We ran PBEsol on monoclinic Lu₄AsSb₂Bi [No. 10] and found that its ⟨d⟩ from the Lu site to its 6 NNs is 2.969 angstrom.